Calculated properties

Task: estimate the r²SCAN+rVV10 result for Na$_{2}$HfCl$_{6}$ (space group P2$_{1}$/c, #14).
Answer: net magnetic moment per formula unit 0.00 μB

Task: estimate the DFT-r2SCAN result for NbVCrFe (space group F-43m, #216).
Answer: magnetic moment 1.09 μB per formula unit